Simulation summary

HSE06 run on Cs2GeClBr3 (space group Immm) finished: onset of the high-absorption region (α ≥ 10/μm) = 2.325 eV, real part of the complex refractive index at 589 nm = 2.384, real part of the complex refractive index at 193 nm = 1.452, extinction coefficient at 193 nm = 0.674